Simulation summary

formula; space group; system; theory; remark; total (electronic + ionic) dielectric constant
Li2Lu2Pd2PbSi; R3m; -; PBEsol; doubtful; 29
Li2MgZnN2; R3m; +3% shear strain between [11-20] and [1-100]; r2SCAN+D4; -; 12